Calculations on FeIr<sub>2</sub>Al<sub>4</sub> [I4/mmm, no. 139] with DFT-r2SCAN yield a unit cell volume of 200.2 Å³ and a number of atoms in the cell of 14.